Simulation summary

At the MACE-MPA-0 (machine-learned potential) level, cubic CdSe (space group F-43m) shows a volume of the unit cell of 242.4 Å³ and a number of atoms in the cell of 8.
At the r2SCAN level, NpBe2Si2 (space group P4/nmm) shows a volume of the unit cell of 143.5 Å³ and a number of formula units Z of 2.